Compound & Space group & Case & Functional & Result \\
\hline
FeSiF6 & #2 & - & r2SCAN+U & mean field temperature 1.9 K; Curie Weiss temperature -2.0 K; magnon bandwidth 0.29 meV; fastest magnon speed 0.17 km/s; slowest magnon speed 0.02 km/s \\
Y3AlTe6 & #148 & at p = 4 GPa & GW (G0W0@HSE06) & calculated band gap 0.86 eV \\
Hf2Ru3Ga2 & #12 & - & DFT (r2SCAN) & permittivity at 633 nm (ε1) 13; permittivity at 633 nm (ε2) 20 \\
RbLaW2O8 & C2/m & interstitial O & r2SCAN with HSE06 band edges & zero phonon line (hole capture at charge -2) 2.84 eV; classical barrier to nonradiative capture (hole capture at charge -2) 0.18 eV \\
Mn2NiRh9 & #123 & - & DFT (r2SCAN) & nearest neighbours (Ni–Rh) 2.64 Å; nearest neighbours (Rh–Rh) 2.64 Å; nearest neighbours (Mn–Rh) 2.67 Å \\
Fm-3m CaF2(110) on R-3 MgTiO3(01-12) & - & - & r2SCAN+rVV10 & work of separation 1.02 J/m²; shortest distance across 1.99 Å; interface dipole -1.11 eV \\
BaSnAsO & P63mc & - & r2SCAN+rVV10 & field gradient Vzz (Ba) 7.14 ×10²¹ V/m²; field gradient's asymmetry (Ba) 0.00; quadrupole coupling size (Ba) 40.7 MHz; highest NQR line (Ba) 20.4 MHz; field gradient Vzz (Sn) -6.71 ×10²¹ V/m²; field gradient's asymmetry (Sn) 0.00 \\
CoGe2 & #225 & - & DFT (r2SCAN) & volume 14.6 Å³/atom \\